First-principles data

According to HSE06, Na₅CoO₄F₂ (P-1, no. 2) has a volume of the unit cell of 317.0 Å³ and a number of formula units Z of 2. At the revTPSS level, CaAl₄O₇ (C2/c, no. 15) shows a unit cell volume of 603.8 Å³ and a number of formula units Z of 4.